First-principles data

BeMg3STe3 in R3m
functional: r²SCAN
lowest optical phonon at the zone centre (negative if imaginary): 65.29 cm⁻¹